{"compound": "MgAs4", "space_group": "P2_1/c", "method": "PBEsol", "cell volume [Å³]": 229.7, "number of formula units Z": 2}